DFT results

According to PET-OMat-S (machine-learned potential), BaCrV2O8 (barium chromium vanadium oxide) (#164) has a cell volume (Z = 1) of 190.7 Å³.
According to GGA-PBEsol, Zn3CdHgSeTe4 (#6) has a cell volume of 582.5 Å³ and a number of atoms in the cell of 20.
According to r²SCAN, Ca3Rh2H12 (calcium rhodium hydride) (#164) has a cell volume of 170.2 Å³ and a number of formula units Z of 1.
At the r2SCANh level, Zn15NiO16 (zinc nickel oxide) (#8) shows a cell volume of 750.7 Å³, a number of atoms in the cell of 64 and a volume per atom of 11.73 Å³.
At the rVV10 level, MoPt2-type VPt2 (Immm) shows a cell volume of 90.84 Å³ and a number of atoms in the cell of 6.
At the PET-MAD-S 1.6 (machine-learned potential) level, cubic PbZrO3 (Pm-3m) shows a cell volume (Z = 1) of 71.82 Å³.
According to r2SCAN+rVV10, KVH3 (potassium vanadium hydride) (#221) has a cell volume of 58.55 Å³ and a number of atoms in the cell of 5.
At the r²SCAN level, Ta5WAs3 (tantalum tungsten arsenide) (#58) shows a cell volume of 602.6 Å³ and a number of formula units Z of 4.